formula & space group & case & method & change in total magnetic moment [Bohr magnetons] \\
\hline
Pb2ZrTiO6 & P4mm & neutral Ti vacancy, Ti-rich & r²SCAN & 2 \\
CaMgGeO4 & Pnma & neutral Ge vacancy, Ge-rich & r²SCAN & 0.0 \\
Sr6YCrB6O18 & R-3, rhombohedral & neutral B vacancy (V_{B}), boron-rich environment & r2SCAN+U & -1 \\
2H-stannic sulfide & - & neutral Sn vacancy (V_{Sn}), tin-rich environment & r2SCAN+rVV10 & 0.0 \\